Calculated properties

Compound  Symmetry  Theory  Formation energy [eV per atom]
BaMgIn3  I-4m2  r2SCAN meta-GGA  -0.50
Ca2P  Pnnm  WC  -0.90